- La$_3$ReO$_6$Cl$_3$ in #176: r2SCAN La 5d orbital occupancy per atom 1.1, VBM-referenced center of mass of the occupied La 5d partial DOS -4.58 eV, La 4f orbital occupancy per atom 0.2, VBM-referenced center of mass of the occupied La 4f partial DOS -3.57 eV, Re 5d orbital occupancy per atom 4.0, VBM-referenced center of mass of the occupied Re 5d partial DOS -5.95 eV
- Bi2MnBr8 in C2/m: HSE06 calculated smallest direct band-gap energy E$_g$,dir 3.11 eV, calculated band-gap energy (incl. SOC) 2.21 eV
- fluorite cadmium difluoride: PBEsol enthalpy of formation -2.17 eV atom⁻¹; vs measured: formation enthalpy -690 kJ/mol, or -2.38 eV/atom (298 K)
- AsCl$_3$ (butter of arsenic) in #14, at 8 GPa: GW (G₀W₀@r²SCAN) calculated electronic band gap 4.20 eV